Computed values

1. AlP5N5As [P-6m2]: r²SCAN+D3(BJ) cell volume 162.8 Å³, number of formula units Z 1
2. Ni2Co3RuTa2 [Cmmm]: HSE unit cell volume (16 atoms) 206.3 Å³
3. CdZn3Cu2Ru2 [Fmmm]: r²SCAN+SOC cell volume V 438.9 Å³, number of formula units Z 4, volume per atom 13.72 Å³
4. Zn3CaO4 [Cm]: GGA-PBE cell volume 218.4 Å³, number of formula units Z 2
5. BiHfSr2O6 [P-1]: SevenNet-0 (machine-learned potential) unit cell volume 151.1 Å³, number of formula units Z 1
6. MgSc4ZrN6 [C2/m]: r²SCAN unit cell volume (24 atoms) 273.6 Å³, volume per atom 11.40 Å³
7. AuTi4AsC2 [P-6m2]: r²SCAN unit cell volume 108.9 Å³, number of formula units Z 1
8. L12 Cu3Ag [Pm-3m]: GGA-PBEsol unit cell volume (Z = 1) 50.93 Å³